Simulation summary

Q: What does r2SCAN give for Mn4Pd (space group I4/m)?
A: The heat of formation is -0.2 eV per atom.